First-principles data

Calculations on Mg3Al2O6 (space group R3m) (-0.8% biaxial strain in the (0001) plane) with DFT-PBEsol (remark: doubtful) yield a harmonic average of the effective mass of holes over crystal directions of 4.012 mₑ.